{"formula": "Al2HfO5", "sg": "P2/m", "xc": "r2SCAN", "total magnetic moment [μB per formula unit]": 0.00}
{"formula": "RbPt5Ge2", "sg": "Immm", "xc": "r2SCAN", "total magnetic moment [μB per formula unit]": 0.00}
{"formula": "Cs2Fe4Zn2O7", "sg": "P42/mnm", "xc": "PBE+U", "total magnetic moment [μB per formula unit]": 0.00}
{"formula": "ScAlCO", "sg": "R-3m", "xc": "r²SCAN+D4", "total magnetic moment [μB per formula unit]": 0.00}
{"formula": "CoIrAgCu", "sg": "P3m1", "xc": "PBE", "remark": "doubtful; another spin order may be lower", "total magnetic moment [μB per formula unit]": 2.37}
{"formula": "hexagonal CaH2", "xc": "r2SCAN", "total magnetic moment [μB per formula unit]": 0.00}
{"formula": "Mn2Zr3O8", "sg": "P4_332", "xc": "r²SCAN+U", "total magnetic moment [μB per formula unit]": 0.00}
{"formula": "TlGa2AlAs4", "sg": "I-4", "xc": "HSE06", "total magnetic moment [μB per formula unit]": 0.00}
{"formula": "Ti2Co2In", "sg": "Cmmm", "xc": "r2SCAN", "total magnetic moment [μB per formula unit]": 0.00}
{"formula": "Cs2Hg3S4", "sg": "Ibam", "xc": "r²SCAN+rVV10", "total magnetic moment [μB per formula unit]": 0.00}
{"formula": "CuMg2AlTe4", "sg": "I-42m", "xc": "r²SCAN+rVV10", "total magnetic moment [μB per formula unit]": 0.00}
{"formula": "Li3Sc2", "sg": "I4/mmm", "xc": "r2SCAN", "total magnetic moment [μB per formula unit]": 0.00}
{"formula": "BaTa2O6", "sg": "Pbam", "xc": "r2SCAN", "total magnetic moment [μB per formula unit]": 0.00}
{"formula": "CrB-type MnB", "xc": "r2SCAN", "total magnetic moment [μB per formula unit]": 2.09}
{"formula": "SrRuO3", "sg": "I4/mcm", "xc": "optB86b-vdW", "total magnetic moment [μB per formula unit]": 1.70}
{"formula": "Mn6VSi11O30", "sg": "P1", "xc": "r²SCAN+U", "remark": "the magnetic order is undecided", "total magnetic moment [μB per formula unit]": 11.00}
{"formula": "W3CoB3", "sg": "Cmcm", "xc": "r2SCAN", "total magnetic moment [μB per formula unit]": 0.00}
{"formula": "LiVP2Se6", "sg": "C2", "xc": "r2SCAN", "remark": "the magnetic order is undecided", "total magnetic moment [μB per formula unit]": 2.0}
{"formula": "V2GeN", "sg": "R-3m", "xc": "r2SCAN", "total magnetic moment [μB per formula unit]": 0.00}
{"formula": "ErScNb2Ru4", "sg": "P4/mmm", "xc": "r2SCAN", "remark": "4f moments left out", "total magnetic moment [μB per formula unit]": 0.00}
{"formula": "Li2PtSi3", "sg": "P63/mmc", "xc": "r2SCAN", "total magnetic moment [μB per formula unit]": 0.00}
{"formula": "RuOsVO6", "sg": "P4_2nm", "xc": "r2SCAN", "total magnetic moment [μB per formula unit]": 1.91}
{"formula": "MgHgCd2Se4", "sg": "I-42m", "xc": "r²SCAN+rVV10", "total magnetic moment [μB per formula unit]": 0.00}
{"formula": "Y2WO6", "sg": "P2_12_12_1", "xc": "HSE06", "total magnetic moment [μB per formula unit]": 0.00}
{"formula": "CoRuF6", "sg": "P1", "xc": "r²SCAN+U", "total magnetic moment [μB per formula unit]": 0.00}
{"formula": "CuFe2O4", "sg": "P1", "xc": "r2SCAN", "total magnetic moment [μB per formula unit]": 5.00}
{"formula": "CaSn(BO3)2", "sg": "R-3", "xc": "HSE06", "total magnetic moment [μB per formula unit]": 0.00}
{"formula": "Pt4SiAs5Se2", "sg": "P21", "xc": "r2SCAN", "total magnetic moment [μB per formula unit]": 0.00}
{"formula": "Zn2OS", "sg": "I-42d", "xc": "r²SCAN+rVV10", "total magnetic moment [μB per formula unit]": 0.00}
{"formula": "monoclinic Cr5Te8", "xc": "r²SCAN+rVV10", "total magnetic moment [μB per formula unit]": 14.50}
{"formula": "PtFe", "sg": "R-3m", "xc": "OFR2", "total magnetic moment [μB per formula unit]": 3.19}
{"formula": "Sr2La2O5", "sg": "Cmcm", "xc": "PBEsol", "total magnetic moment [μB per formula unit]": 0.00}